According to r²SCAN, the 119Sn Mössbauer spectrum of ilmenite CdSnO3 (R-3) has an isomer shift at Sn nuclei (CaSnO₃ or SnO₂ standard) of 0.22 mm/s, a tin quadrupole splitting Δ of -0.32 mm/s, an electric field gradient V_zz at Sn of 3.82 ×10²¹ V/m² and a η of the EFG at Sn of 0.00. At the r2SCAN+rVV10 level, hexagonal CdS(0001)A grown on BaMg₂Bi₂(0001) shows an ideal work of separation of 0.94 J m⁻², a shortest film–substrate distance of 2.59 Å and an interface dipole potential step ΔV of 0.70 eV. At the r²SCAN level, tetragonal TlAuAg₂Mg₂Sc₂ (P-4m2) shows a N(E_F) with SOC of 0.48 per eV per atom. According to r²SCAN, tetragonal AlGa₄Ag₃Ba₂ (P-4m2) has a volume of 23 A^3/atom. At the r²SCAN level, glassy Fe₇₂Ta₇Si₁₄P₇ (at.%) (remark: a learned potential made the glass; some cells are partly ordered) shows a density ρ of 7.99 g/cm³. At the HSE06+BSE level, trigonal HgYCsF₆ (P312) (+2% uniaxial deformation along [0001]) shows a binding energy E_b of the lowest-energy direct exciton of 2.306 eV, an optical gap (lowest bright exciton) of 3.812 eV and a n_BSE(589 nm) of 1.541. At the r2SCAN+rVV10 level, C10H10F2O6 (P-1) shows an energy above the convex hull of 267 meV per atom, an E_coh of 4.86 eV/atom and a density ρ of 1.73 g/cm³. According to r²SCAN, the orthorhombic AlMg₄Sc₃ (0 0 1) surface (Immm) (Mg-terminated, with Mg beneath) has a work function of 3.8 eV. According to r2SCAN+D4 with independent particles and HSE06's gap, at long wavelengths, orthorhombic GeS (Cmcm) has an independent-particle birefringence Δn in the long-wavelength limit of 0.492 and an index of refraction n(λ → ∞) at the independent-particle level of 2.83. As measured, GeS (Pnma) has a refractive index of 3.267 (at 589 nm). According to HSE06, tetragonal Ti₂Y₂O₅S₂ (I4/mmm) has a calculated lowest direct bandgap of 1.96 eV and a calculated band gap with SOC of 1.92 eV. In the lab, it shows a band gap of 1.9 eV. According to r²SCAN, orthorhombic LiN₃H₈ (C222₁) has a r2SCAN gap without SOC of 3.23 eV. According to r2SCAN+U, rhombohedral CoSiB₂O₆ (R-3) has a mean net atomic charge of Co from Bader analysis of 1.47 e, a mean net atomic charge of Si from Bader analysis of 3.35 e, a mean net atomic charge of B from Bader analysis of 2.43 e and a mean net atomic charge of O from Bader analysis of -1.61 e. At the r2SCAN+SOC level, triclinic FeP₃ (P-1) (remark: The undoped crystal's own electrons and holes change the coefficient by 10 μV/K or more up to 10¹⁸ per cm³ at 600 K and up to 10¹⁹ at 900 K, and the second set's often at heavier doping and lower temperature too. Those values, of which some even have their sign reversed, hang on the gap, and on giving electrons and holes the same relaxation time. r2SCAN usually makes a gap too narrow) shows an equilibrium electron-hole pair density of the undoped crystal at 600 K of 9.3e+16 per cm³ and an equilibrium electron-hole pair density of the undoped crystal at 900 K of 3.5e+18 per cm³. According to r²SCAN, orthorhombic NbHfCe₂N₅ (Cmc2₁) has a total magnetic moment per atom of 0.0 μB/atom. According to r2SCAN, against HSE06's band edges, interstitial F in orthorhombic LaYO3 (Pnma) has a donor transition level below the conduction band minimum of 4.59 eV, a deepest defect level measured from the nearest band edge of 1.72 eV and an acceptor transition level relative to the valence band maximum of 1.72 eV. According to r²SCAN, cubic Zn₂MgCe (Fm-3m) has an unscreened intraband plasma energy of 4.42 eV, a lowest plasmon energy ħω_pl of 12.60 eV, a quasi-static Q_LSPR (−ε_1/ε_2) at 633 nm of 0.54, a solar absorptance α_s (opaque) of 40 %, a VLT (10 nm film) of 33 % and an avg. Im ε_inter for λ from 800 to 2500 nm of 31.